Computed values

Formula  Space group  Case  Functional  Remark  Result
CsY2TlTe4  P-6m2  -  DFT-LDA  doubtful: it includes the strain energy of another functional's geometry  heat of formation -1.20 eV per atom
BaAgTeF  P4/nmm  -  r²SCAN+rVV10  -  mean onsite force constant of the silver atoms 33 N/m; mean onsite force constant of the barium atoms 87 N/m; mean onsite force constant of the tellurium atoms 86 N/m; mean onsite force constant of the fluorine atoms 54 N/m
bixbyite In2O3  Ia-3  substitutional Zr impurity at the In site (Zr_{In})  HSE06 hybrid DFT  -  total spin moment for q = +1 0 Bohr magnetons
Ta2Nb5Ru  Pbam  -  r2SCAN meta-GGA  -  absorption cross section per particle volume (C_abs/V) for a small sphere immersed in water, 400 to 700 nm 12 μm²/μm³; absorption cross section per particle volume (C_abs/V) for a small sphere immersed in water, 700 to 1350 nm 4.0 μm²/μm³
La2Bi2O7  Fd-3m  -  r2SCAN meta-GGA  -  absorption cross section per particle volume (C_abs/V) for a small sphere immersed in water, 400 to 700 nm 4.4 μm²/μm³; absorption cross section per particle volume (C_abs/V) for a small sphere immersed in water, 700 to 1350 nm 0.77 μm²/μm³
amorphous Si70K30 oxide  -  -  r²SCAN+rVV10  a learned potential made the glass; the cells have voids  average K Born effective charge Z* 1.17 e; average O Born effective charge Z* -1.59 e; average Si Born effective charge Z* 3.03 e
Sn4SBr6  C2/m  -  r²SCAN+rVV10  -  principal EFG component V_zz at the S site -1.93 ×10²¹ V/m²; η_Q(S) 0.90; abs(C_Q) for S 3.23 MHz; highest S NQR frequency 1.82 MHz
Cs2CuCl3  C2/c  -  r2SCAN meta-GGA  -  r2SCAN gap without SOC 3.10 eV